Computed values

r²SCAN run on SrCuGa₂ (Cmcm) finished: wavelength of the dip in reflectivity = 530 nm, reflectance at the local minimum of the reflection spectrum = 46 %